## CuAlSnSe4 in I-4
r2SCAN+rVV10 results
volume of the conventional unit cell: 344.0 Å³
number of formula units Z: 2

## BiSbSe3 in R3m
r2SCAN+D3(BJ) results
conventional cell volume (hexagonal axes): 420.0 Å³
number of formula units Z: 3
volume per atom: 28.00 Å³